r²SCAN predicts that Y7InS5 (Cmcm) has a ρλ figure of merit along the worst transport axis of 41.7 ×10⁻¹⁶ Ω m².

r²SCAN gives OsSi$_2$ (C2/m, monoclinic) a ρλ figure of merit along the worst transport axis of 234 ×10⁻¹⁶ Ω m².